{"formula": "K2PbUTe4", "sg": "P2/m", "xc": "HSE", "theoretical least direct gap [eV]": 1.60}
{"formula": "SrCa3N2I2", "sg": "P3m1", "xc": "HSE", "theoretical least direct gap [eV]": 3.30, "theoretical band gap with spin-orbit coupling [eV]": 3.15, "theoretical least direct gap with spin-orbit coupling [eV]": 3.15}